DFT results

Ti3CO3 [P21/m] / DFT-r2SCAN / energy of formation: -2.55 eV/atom
Zr6ON2 [#58] / DFT-r2SCAN / energy of formation: -1.58 eV/atom
trigonal Te [P3121] / r2SCAN+rVV10 / energy of formation: 0.00 eV/atom; vs experimental value: Te (amorphous): formation enthalpy 2.7 kcal/mol (298 K)
DyMg2S3 [#164] / r2SCAN+rVV10 / energy of formation: -1.84 eV/atom